Computed values

Formula	Space group	System	Method	Remark	Result
gypsum (CaSO4·2H2O)	-	-	r2SCAN+rVV10	has imaginary modes; without LO-TO splitting	top zone-centre optical mode 3679 cm^-1
triclinic LiCoP2O7	P1	-	r2SCAN+U	-	CBM effective mass 14.00 m_0
Ge$_{2}$ON$_{2}$	No. 36	erbium-for-germanium substitution	r2SCAN with HSE06 band edges	further charges may be stable	unpaired electron count excluding 4f shells at charge 0 1; unpaired electron count excluding 4f shells at charge -1 0.00
cubic ErCu4Ag	F-43m	-	DFT (r2SCAN)	-	mean force-constant self-term for Er 120 N/m; mean force-constant self-term for Cu 108 N/m; mean force-constant self-term for Ag 69 N/m
tetragonal Mg2NiF6	P42/mnm	-	r2SCAN+U	-	bulk elastic modulus 111 GPa
(100)-oriented tetragonal Mg4Sb2Te surface	I-42d	-	r2SCAN+rVV10	-	surface ionization potential (IP) 4.7 eV
tetragonal Ba3Lu2O6	I4/mmm	-	hybrid DFT (HSE06)	-	strong-absorption onset (α = 10 μm⁻¹) 5.245 eV; reflectance at 589 nm 10.64 %; n(589 nm) 1.968; Im(ñ) at 589 nm 0.000; n(193 nm) 2.521; Im(ñ) at 193 nm 0.401
Na4Li2SnO5	I4mm	-	DFT (r2SCAN)	-	per-atom electron population of the occupied Sn(5s) states 0.7; barycentre of the filled part of the Sn 5s band referenced to the valence band edge Ev -5.55 eV; per-atom electron population of the occupied Sn(5p) states 1.0; barycentre of the filled part of the Sn 5p band referenced to the valence band edge Ev -2.92 eV; per-atom electron population of the occupied O(2p) states 5.3; barycentre of the filled part of the O 2p band referenced to the valence band edge Ev -1.36 eV
Mg3ZnGa2	Ibam	-	DFT (r2SCAN)	-	EFG tensor eigenvalue Vzz for Zn 1.46 ×10²¹ V/m²; EFG asymmetry parameter η at the Zn site 0.43; magnitude of CQ(Zn) 4.32 MHz; max. NQR freq. (Zn) 1.25 MHz; EFG tensor eigenvalue Vzz for Ga -4.72 ×10²¹ V/m²; EFG asymmetry parameter η at the Ga site 0.15
monoclinic V2MnBr6	C2/m	2D form, number of layers: 1	rVV10	not the ground state	cleavage energy 0.3 J/m^2
hexagonal TiNbAl	P63/mmc	-	OFR2	-	ΔHf -0.4 eV/atom
monoclinic HfTiNb2C4	P2/m	-	DFT (r2SCAN)	-	Fermi-level density of states g(EF) in the presence of SOC 0.31 per eV per atom; E_coh (SOC) 7.57 eV/atom